Calculated properties

Cs₂TeO₂F₄ [C2/m, monoclinic] | r2SCAN+rVV10 | total magnetic moment per formula unit: 0.00 μB